Compound & Space group & Method & Result \\
\hline
AgCsO & I4/mmm & r²SCAN+rVV10 & unit cell volume 629.8 Å³; number of atoms in the cell 24 \\
V4Co2O13 & C2/m & r²SCAN+U & unit cell volume (38 atoms) 418.0 Å³ \\
Cu2Pt & I4_1/amd & r²SCAN+rVV10 & unit cell volume (24 atoms) 304.3 Å³ \\
Mg4P2O & I4/mmm & r²SCANh & unit cell volume (Z = 2) 215.6 Å³ \\
Ga3AlAsP3 & Pm & MACE-MPA-0 (machine-learned potential) & unit cell volume 171.9 Å³; number of atoms in the cell 8; volume per atom 21.48 Å³ \\
Sr2ZrTiO6 & I4/m & rigid-ion Morse (force field) & unit cell volume (20 atoms) 261.9 Å³; volume per atom 13.10 Å³ \\
NiRhY2 & P4/mmm & HSE06 hybrid DFT & unit cell volume 78.09 Å³; number of atoms in the cell 4 \\
Al2Ga2InP2As3 & Pm & PET-OMAD-S (machine-learned potential) & unit cell volume 455.1 Å³; number of formula units Z 2; volume per atom 22.75 Å³ \\
InNi3Mg2 & R-3m & r2SCAN meta-GGA & unit cell volume (hexagonal axes) 270.5 Å³; number of atoms in the cell 18; volume per atom 15.03 Å³ \\
AuInGa2 & P4/mmm & PET-OMat-S (machine-learned potential) & unit cell volume (Z = 1) 82.85 Å³ \\
CaBaF4 & R-3m & DFT (PBEsol) & unit cell volume (hexagonal axes, 18 atoms) 294.8 Å³; volume per atom 16.38 Å³ \\
PbSr3O4 & Amm2 & DFT (PBEsol) & unit cell volume 272.2 Å³; number of formula units Z 2; volume per atom 17.01 Å³ \\